DFT results

r2SCAN predicts that the 151Eu Mössbauer effect in EuH<sub>6</sub>SrTc (space group F-43m) has an isomer shift at Eu nuclei (EuF<sub>3</sub> standard) of -7.7 mm/s, a signed quadrupole coupling constant (QCC) of Eu of 8.88 mm/s, a Eu-site V<sub>zz</sub> of 7.06 ×10²¹ V/m² and a europium electric field gradient (EFG) asymmetry parameter of 0.00.
r2SCAN predicts that the 151Eu Mössbauer effect in BaCd<sub>4</sub>Eu (space group P6/mmm) has an isomer shift at Eu nuclei (EuF<sub>3</sub> standard) of -8.4 mm/s, a signed quadrupole coupling constant (QCC) of Eu of 11.63 mm/s, a Eu-site V<sub>zz</sub> of 9.26 ×10²¹ V/m² and a europium electric field gradient (EFG) asymmetry parameter of 0.00.
r2SCAN gives the 151Eu Mössbauer effect in EuPPd (space group P6<sub>3</sub>/mmc) an isomer shift at Eu nuclei (EuF<sub>3</sub> standard) of -7.8 mm/s, a signed quadrupole coupling constant (QCC) of Eu of -3.36 mm/s, a Eu-site V<sub>zz</sub> of -2.68 ×10²¹ V/m² and a europium electric field gradient (EFG) asymmetry parameter of 0.00.